Simulation summary

According to r2SCAN-L, Ag4Au5Cu6 (R3, rhombohedral) has a volume of the conventional unit cell (hexagonal axes, 45 atoms) of 758.6 Å³.
At the r2SCAN+D4 level, Y2Mo4O15 (P21/c, monoclinic) shows a volume of the conventional unit cell (42 atoms) of 659.4 Å³.
At the MACE-MPA-0 (machine-learned potential) level, AgCS3 (R-3c, rhombohedral) (remark: doubtful: it relaxed to a cell whose proportions differ from the given one's by over 8%) shows a volume of the conventional unit cell (hexagonal axes) of 580.5 Å³, a number of atoms in the cell of 30 and a volume per atom of 19.35 Å³.
According to DFT (r2SCAN), Sr4Al3In (Pm, monoclinic) has a volume of the conventional unit cell of 305.9 Å³, a number of atoms in the cell of 8 and a volume per atom of 38.23 Å³.
At the r2SCAN+rVV10 level, CaTe3 (Cmcm, orthorhombic) shows a volume of the conventional unit cell (Z = 4) of 501.0 Å³ and a volume per atom of 31.31 Å³.
According to GFN1-xTB (tight binding), ZrSi2N4 (Pm, monoclinic) has a volume of the conventional unit cell of 177.2 Å³ and a number of formula units Z of 2.
According to DFT (PBEsol), ZrNi2Cu3 (P6/mmm) has a volume of the conventional unit cell (Z = 1) of 77.46 Å³.
According to BEEF-vdW, zircon-type YbPO4 has a volume of the conventional unit cell of 296.4 Å³ and a number of formula units Z of 4.